Calculations on Fe on the B site in hexagonal boron nitride with the study of a defect (r2SCAN+rVV10, along one configuration coordinate) yield a FWHM of the defect emission band at 300 K of 0.55 eV and a Huang-Rhys factor of the defect of 4.9.
With the study of a defect (r2SCAN, along one configuration coordinate), we obtain for Cr on Bi's site in Bi12SnO20 [I23] a FWHM of the defect emission band at 300 K of 0.66 eV and a Huang-Rhys factor of the defect of 22.5.